Calculated properties

Formula & Symmetry & System & Method & Sommerfeld coefficient γ [mJ/(mol K²)] \\
\hline
hexagonal MnGa$_2$Al$_6$ & P$\bar{6}$2m & - & PBEsol+DMFT & 7.425 \\
ReNb$_{3}$Se$_{8}$ & Cm & two-dimensional structure, 1-layer & PBEsol+DMFT & 19.60 \\
hexagonal ScCo$_3$B$_2$ & P6/mmm & - & PBEsol+DMFT & 8.232 \\
cubic Mo$_3$In & Pm$\bar{3}$n & - & PBEsol+DMFT & 5.820 \\